Calculated properties

Formula, Space group, Theory, Remark, Result
ordered K0.5Li0.5TaW8Se3S15, "P-3m1, #164", r²SCAN+rVV10, -, conventional cell volume 1146 Å³; number of atoms in the cell 56; volume per atom 20.47 Å³
Ba2Pt, "R-3m, #166", HISS, -, conventional cell volume (hexagonal axes) 419.7 Å³; number of formula units Z 3
CaAgGe, "P-62m, #189", r2SCAN meta-GGA, -, conventional cell volume 193.1 Å³; number of atoms in the cell 9
B20 AlPt, P213, r2SCAN meta-GGA, -, conventional cell volume (8 atoms) 116.0 Å³; volume per atom 14.50 Å³
Al2B4N5Sb, Cm, DFT-LDA, "doubtful: the cells may differ in a second way, such as a distortion that only some of them made, so their differences needn't come from the stated change", conventional cell volume (Z = 2) 230.8 Å³; volume per atom 9.615 Å³
tetragonal lanthanum carbide, -, revTPSS, -, conventional cell volume 101.5 Å³; number of formula units Z 2
CuAlMo2O8, "P-1, #2", r2SCAN meta-GGA, -, conventional cell volume 180.4 Å³; number of formula units Z 1
Y2NiPt3Ge4, P-4m2, r2SCAN meta-GGA, -, conventional cell volume (10 atoms) 178.9 Å³
GeSc2S4, "I-4m2, #119", PET-OMat-S (machine-learned potential), -, conventional cell volume (14 atoms) 292.8 Å³; volume per atom 20.91 Å³
L10 PdCu, -, PET-OMAD-S (machine-learned potential), -, conventional cell volume (Z = 1) 25.97 Å³
Fe3Pt2Ni, C2/m, MACE-MPA-0 (machine-learned potential), -, conventional cell volume (Z = 2) 160.7 Å³
RbTl4S3, I422, GGA-PBEsol, -, conventional cell volume 947.5 Å³; number of atoms in the cell 32
BaSbO3, "C2/m, #12", HSE06 hybrid DFT, -, conventional cell volume (20 atoms) 303.1 Å³; volume per atom 15.16 Å³
L12 Pt3Pb, Pm-3m, GGA-PBEsol, -, conventional cell volume (Z = 1) 67.31 Å³
CdIn2, Fm-3m, PBE+SOC, -, conventional cell volume 343.3 Å³; number of atoms in the cell 12
PbCdSnS3, P3m1, r2SCAN meta-GGA, -, conventional cell volume 142.7 Å³; number of formula units Z 1
Nb7Si, I4/mmm, AM05, -, conventional cell volume (16 atoms) 270.0 Å³; volume per atom 16.88 Å³
terbium gallium garnet (Tb3Ga5O12), -, r²SCANh, -, conventional cell volume 1866 Å³; number of atoms in the cell 160
NiCdC6N6, "Fm-3m, #225", GGA-PBEsol, -, conventional cell volume (56 atoms) 1210 Å³
Ba2SrY3Ag3Al3, "Imm2, #44", HSE12, -, conventional cell volume (Z = 2) 685.3 Å³
rhodium diselenide, "Fd-3m, #227", r²SCAN+rVV10, -, conventional cell volume 997.4 Å³; number of formula units Z 16; volume per atom 20.78 Å³
FrLiHgS2, I-4m2, GGA-PBEsol, -, conventional cell volume (Z = 2) 254.9 Å³
Cd2Si2P3As, "C2, #5", GGA-PBEsol, -, conventional cell volume 345.7 Å³; number of formula units Z 2; volume per atom 21.61 Å³
cyanospinel potassium mercuricyanide, -, rev-vdW-DF2, -, conventional cell volume (88 atoms) 2100 Å³